Formula  Space group  Theory  Remark  Result
cubic BSbO4  F-43m, No. 216  r2SCAN  doubtful: two programs disagree under PBEsol  conventional cell volume (24 atoms) 435.3 Å³
monoclinic C11H8BrN3O3  P21, No. 4  r²SCAN+rVV10  -  volume of the conventional unit cell (52 atoms) 556.4 Å³
monoclinic Sb2AsTe2  C2/m, No. 12  r²SCAN+D3(BJ)  -  cell volume (Z = 4) 607.3 Å³
trigonal CoGe4As2  P-3m1, No. 164  r2SCAN  -  cell volume (Z = 1) 152.9 Å³; volume per atom 21.84 Å³
triclinic Sn2TlCsPo6  P1, No. 1  r2SCAN  -  conventional cell volume 439.6 Å³; number of formula units Z 1
tetragonal SnZn8Cu4  I4/mmm, No. 139  r2SCAN  -  cell volume V 373.6 Å³; number of atoms in the cell 26; volume per atom 14.37 Å³
tetragonal Cu2CaSrO4  I4/mmm, No. 139  PBE  -  cell volume 205.4 Å³; number of atoms in the cell 16
La2Cu2Ge2NH  P-4m2  r2SCAN  -  volume of the conventional unit cell (8 atoms) 142.5 Å³
Cu2ZnSiSe2Te2  C2  PET-OMAD-S+D3(BJ) (machine-learned potential)  -  unit cell volume (Z = 2) 359.6 Å³; volume per atom 22.48 Å³
Ba3Bi2TeO9  C2  r2SCAN  -  unit cell volume 994.8 Å³; number of atoms in the cell 60
monoclinic GaSc3Y2N6  Pm, No. 6  HSE06  -  volume of the conventional unit cell 145.3 Å³; number of formula units Z 1
triclinic C6H16O4P2  P-1, No. 2  HSE06+D3  -  unit cell volume (28 atoms) 245.3 Å³; volume per atom 8.762 Å³
D024 Pd3Zr  P63/mmc, No. 194  MACE-MPA-0 (a learned potential that was trained on PBE), at its own relaxed structure and not DFT's  -  unit-cell volume (Z = 4) 262.9 Å³
rock-salt YN  Fm-3m  LDA  -  unit cell volume 112.1 Å³; number of formula units Z 4; volume per atom 14.02 Å³
Pt3Cu4  R3  r2SCAN  -  unit-cell volume (hexagonal axes, Z = 3) 279.9 Å³
monoclinic Mo2SbS2  P21/m, No. 11  r2SCAN  -  cell volume (10 atoms) 192.0 Å³; volume per atom 19.20 Å³
hexagonal SnRhGdH2  P63/mmc, No. 194  r2SCAN  -  cell volume 145.6 Å³; number of atoms in the cell 10
hexagonal In9Co2K  P6/mmm, No. 191  PBEsol  -  cell volume 273.8 Å³; number of atoms in the cell 12
agmantinite (SnMnAg2S4)  -  r2SCAN  -  volume of the conventional unit cell (16 atoms) 377.6 Å³
Ba2NiCu3Si2  P3m1  r²SCAN+rVV10  -  volume of the conventional unit cell 164.4 Å³; number of formula units Z 1
trigonal PdLi4F2  P3m1, No. 156  r2SCAN  -  volume of the unit cell (7 atoms) 78.33 Å³
cubic Mo4MnZnO8  F-43m, No. 216  r²SCAN+U  -  unit cell volume 688.2 Å³; number of formula units Z 4
rhombohedral TlRbO2  R-3m, No. 166  PBEsol  -  unit cell volume (hexagonal axes) 199.2 Å³; number of formula units Z 3
CaNi2InZn2  P-3m1  HSE06  -  cell volume (Z = 1) 106.9 Å³